First-principles data

When MgV₄O₁₀·4H₂O(100) [P-1] (O-terminated, with H beneath) is calculated with r2SCAN+U, the surface energy per unit area is 0.6 J/m².
We ran PET-MAD-S 1.6 (machine-learned potential) on TiIr₂(100) [Cmmm] (film 3.8 angstroms in thickness) and found that its surface energy per unit area is 3.0 J/m².
We ran r2SCAN meta-GGA on the (211) surface of Co7Pt [Fm-3m] and found that its surface energy per unit area is 2.4 J/m².
We ran r2SCAN+rVV10 on Tl₃SbS₄(001) [P-1] (Tl-terminated, with S beneath) and found that its surface energy per unit area is 0.3 J/m².
When AuScO₂(01-15) [R-3m] (terminated by half a plane of Au, with O beneath) is calculated with r2SCAN meta-GGA, the surface energy per unit area is 1.1 J/m².
We ran r2SCAN meta-GGA on the (103) surface of BeZnSnGeAs4 [I-4] (remark: may be polar) and found that its surface energy per unit area is 0.9 J/m².
When ZrPd₃(100) [I4/mmm] (film 7.9 angstroms in thickness) is calculated with SOGGA, the surface energy per unit area is 2.3 J/m².
When NiCuZnAl(110) [P4mm] (film 4.1 angstroms in thickness) is calculated with GGA-PBEsol, the surface energy per unit area is 1.6 J/m².
When the (11-20) surface of MgWSiO6 [P312] is calculated with r2SCAN meta-GGA, the surface energy per unit area is 0.8 J/m².
When ZrSi2-type hafnium disilicide(001) (HfSi₂-terminated, with HfSi₂ beneath) is calculated with r2SCAN meta-GGA, the surface energy per unit area is 1.5 J/m².
We ran r2SCAN meta-GGA on the (01-12) surface of Be2NH [R-3m] and found that its surface energy per unit area is 0.8 J/m².
We ran r2SCAN+U on CaCrF₆(01-12) [R-3] (F-terminated, with 2 F beneath) and found that its surface energy per unit area is 0.3 J/m².
We ran r2SCAN meta-GGA on the (010) surface of Cu2HgGeTeS3 [Cm] and found that its surface energy per unit area is 0.4 J/m².
When Ag₆In(11-20) [R-3] is calculated with r2SCAN meta-GGA, the surface energy per unit area is 0.9 J/m².
We ran r2SCAN meta-GGA on Nb₄As₃(010) [Cmcm] and found that its surface energy per unit area is 1.4 J/m².
When the (010) surface of BaSn2O5 [Pnma] is calculated with r2SCAN meta-GGA, the surface energy per unit area is 0.9 J/m².
When Sr₂NbN₃(10-1) [C2/c] (SrNb-terminated, with N beneath) is calculated with r2SCAN meta-GGA, the surface energy per unit area is 1.1 J/m².
We ran r2SCAN+rVV10 on DyCuOSe(001) [P4/nmm] (remark: may be polar) and found that its surface energy per unit area is 1.9 J/m².
When the (100) surface of Cr2TeO6 [P42/mnm] is calculated with r2SCAN meta-GGA, the surface energy per unit area is 1.6 J/m².
When the (10-11) surface of CaAg4Sb2 [R-3m] (ending in half a plane of Ca over Ag) is calculated with r2SCAN meta-GGA, the surface energy per unit area is 0.8 J/m².
We ran r2SCAN meta-GGA on Ag₂Ta₄O₁₁(11-26) [R-3c] and found that its surface energy per unit area is 1.2 J/m².
When LiCaBi(100) [Pnma] is calculated with r2SCAN+rVV10, the surface energy per unit area is 0.8 J/m².
When CsYCdSe₃(010) [Cmcm] is calculated with r2SCAN+rVV10, the surface energy per unit area is 0.3 J/m².
We ran r2SCAN meta-GGA on the (30-1) surface of Ca3Y2GeS4 [C2/m] and found that its surface energy per unit area is 0.6 J/m².
We ran r2SCAN meta-GGA on K₃GaS₃(011) [P2₁/c] and found that its surface energy per unit area is 0.3 J/m².
We ran PBEsol+D3 on In₂AsBi(110) [I-42d] (film 9.2 angstroms in thickness) (remark: doubtful: it includes the strain energy of another functional's geometry) and found that its surface energy per unit area is 0.6 J/m².
When Sm₃MnAlS₇(10-10) [P6₃] is calculated with r2SCAN meta-GGA, the surface energy per unit area is 0.7 J/m².
We ran r2SCAN meta-GGA on Co₃CdN(110) [Pm-3m] (terminated by half a plane of Co, with CoCdN beneath) and found that its surface energy per unit area is 1.7 J/m².
When the (101) surface of BaIr2B2 [I4/mmm] (7.4 Å film) is calculated with GGA-PBEsol, the surface energy per unit area is 1.6 J/m².
We ran r2SCAN meta-GGA on Mn₅Fe(001) [Cmmm] and found that its surface energy per unit area is 2.1 J/m².
When the (01-12) surface of Li4BaAs2 [R-3m] is calculated with r2SCAN+rVV10, the surface energy per unit area is 0.8 J/m².
We ran r2SCAN+rVV10 on HgCdPo₂(810) [Pnma] (remark: perhaps lowered by a distortion) and found that its surface energy per unit area is 0.3 J/m².